Calculated properties

With HSE06+D3, we obtain for an ultrathin sheet of Te2As2S a calculated band gap of 1.36 eV.
With r²SCAN, we obtain for RhSi3P3 in P21 an effective longitudinal optical phonon frequency of 43 meV.
Calculations on SrPd2Al5 in Immm with r²SCAN yield a N(EF) of 0.29 per eV per atom.
Calculations on GeF4 in I-43m with rev-vdW-DF2 yield an onset energy of strong light absorption (abs. coeff. 10/μm) of 5.780 eV, a R at 589 nm of 3.378 %, a refractive index n (λ = 589 nm) of 1.450, an Im(ñ) at 589 nm of 0.000, a refractive index n (λ = 193 nm) of 1.685 and an Im(ñ) at 193 nm of 0.293.
With r2SCAN+rVV10, we obtain for Pt4Sn5 in P63/mmc a magnetic moment of 0.00 Bohr magnetons per atom.
Calculations on N on the Te site in ordered CdTe0.25Se0.75 in R3m with r2SCAN+rVV10 with HSE06 band edges yield a (0/−1) charge transition level above the VBM of 0.09 eV and a (0/−1) charge transition level below the CBM of 0.83 eV.
Calculations on Fm-3m CaF2(111) on Fm-3m BaSe(100) with r2SCAN+rVV10 with HSE06 band edges yield a VBO (CaF2 relative to BaSe) of -4.84 eV and a CBO (CaF2 relative to BaSe) of 1.99 eV.
With r²SCAN, we obtain for Zn3Ge7P6 in P-42m a bulk elastic modulus of 80 GPa.
Calculations on Np2H2Br3Cl in P3m1 with r2SCAN+rVV10 yield a basal-plane hole effective mass of 26 m₀.
Calculations on Cl on the S site (site 1 of 3) in ordered GeS0.5Se0.5 in P3m1 (substituted fraction x = 1/12) with GGA-PBEsol (remark: doubtful) yield a substitution energy E_sub of 0.42 eV.
Calculations on Mn on the Cr site in LaCr2Si2C in P4/mmm (substituted fraction x = 1/8) with GGA-PBEsol (remark: doubtful) yield a substitution energy E_sub of -0.13 eV.
Calculations on RhPCl2 in P3m1 with r2SCAN+rVV10 yield an energy above the convex hull of 0.0 meV per atom, an atomization energy per atom of 3.98 eV/atom and a theoretical density of 4.32 g/cm3.